Calculated properties

r2SCAN meta-GGA gives Hf2MnGa6 (C2/m) a states at the Fermi level per eV per atom of its element (Hf 5d) of 0.60, a states at the Fermi level per eV per atom of its element (Mn 3d) of 0.72, a states at the Fermi level per eV per atom of its element (Ga 4s) of 0.033 and a states at the Fermi level per eV per atom of its element (Ga 4p) of 0.14.

r2SCAN meta-GGA predicts that tetragonal Sc<sub>2</sub>MgH<sub>2</sub> (I4/mmm, #139) has a states at the Fermi level per eV per atom of its element (Sc 3d) of 0.65 and a states at the Fermi level per eV per atom of its element (H 1s) of 0.009.

r2SCAN meta-GGA predicts that monoclinic La<sub>3</sub>Al<sub>2</sub>Sn<sub>4</sub> (C2/m, #12) has a states at the Fermi level per eV per atom of its element (La 5d) of 0.52, a states at the Fermi level per eV per atom of its element (La 4f) of 0.20, a states at the Fermi level per eV per atom of its element (Al 3p) of 0.24, a states at the Fermi level per eV per atom of its element (Sn 5s) of 0.11 and a states at the Fermi level per eV per atom of its element (Sn 5p) of 0.29.

r2SCAN meta-GGA predicts that hexagonal YSe (P6<sub>3</sub>/mmc, #194) has a states at the Fermi level per eV per atom of its element (Y 4d) of 0.51 and a states at the Fermi level per eV per atom of its element (Se 4p) of 0.034.

r2SCAN meta-GGA predicts that orthorhombic TaAlGe (F222, #22) has a states at the Fermi level per eV per atom of its element (Ta 5d) of 0.64, a states at the Fermi level per eV per atom of its element (Al 3p) of 0.095, a states at the Fermi level per eV per atom of its element (Ge 4s) of 0.016 and a states at the Fermi level per eV per atom of its element (Ge 4p) of 0.12.

r²SCAN+rVV10 gives monoclinic Ba<sub>4</sub>AgI<sub>2</sub>Br (P2/m, #10) a states at the Fermi level per eV per atom of its element (Ag 4d) of 0.040, a states at the Fermi level per eV per atom of its element (Ba 5d) of 0.81, a states at the Fermi level per eV per atom of its element (I 5p) of 0.050 and a states at the Fermi level per eV per atom of its element (Br 4p) of 0.031.

r²SCAN+rVV10 predicts that YBaTe2 (R-3m, #166) has a states at the Fermi level per eV per atom of its element (Ba 5d) of 0.53, a states at the Fermi level per eV per atom of its element (Y 4d) of 1.02, a states at the Fermi level per eV per atom of its element (Te 5s) of 0.003 and a states at the Fermi level per eV per atom of its element (Te 5p) of 0.063.

r²SCAN+rVV10 predicts that tetragonal ordered Na<sub>0.8</sub>Li<sub>0.2</sub>Bi (P4/mmm, #123) has a states at the Fermi level per eV per atom of its element (Bi 6s) of 0.031 and a states at the Fermi level per eV per atom of its element (Bi 6p) of 0.58.